Q: What does Boltzmann equation in the hybrid HSE06 give for gadolinium oxyorthosilicate (C2/c, #15) (temperature: 300)?
A: The mean width of the phonons, as a share of their frequency, at 300 K by the Boltzmann equation in HSE06 is 2.03 % and the share of the lattice thermal conductivity that is tunnelling between modes at 300 K by the Boltzmann equation in HSE06 is 12.54 %.

Task: estimate the Boltzmann equation in the hybrid HSE06 result for GdAl(BO3)2 (Ibam) (temperature: 300).
Answer: mean width of the phonons, as a share of their frequency, at 300 K by the Boltzmann equation in HSE06 1.76 % and share of the lattice thermal conductivity that is tunnelling between modes at 300 K by the Boltzmann equation in HSE06 7.11 %

Task: estimate the Boltzmann equation in the hybrid HSE06 result for chromium dioxide (Pnma, #62) (temperature: 300).
Answer: mean width of the phonons, as a share of their frequency, at 300 K by the Boltzmann equation in HSE06 1.16 % and share of the lattice thermal conductivity that is tunnelling between modes at 300 K by the Boltzmann equation in HSE06 1.44 %